Calculated properties

With r²SCAN+rVV10, we obtain for Cd3Zn2S5 (C2) a net magnetic moment of 0.00 μB/formula unit.